Compound; Symmetry; Functional; Result
YHfRh; Pnma; r2SCAN; "energy above hull 0.0 meV/atom; cohesive energy 5.98 eV/atom; states at Fermi level 0.81 per eV per atom; unenhanced Sommerfeld coefficient 5.73 mJ/(mol K²); density 9.30 g/cm³; formation energy with spin-orbit coupling -0.678 eV/atom"
PdCu7; Fm-3m; r2SCAN; "energy above hull 6 meV/atom; cohesive energy 3.97 eV/atom; states at Fermi level 0.26 per eV per atom; unenhanced Sommerfeld coefficient 4.80 mJ/(mol K²); density 9.57 g/cm³"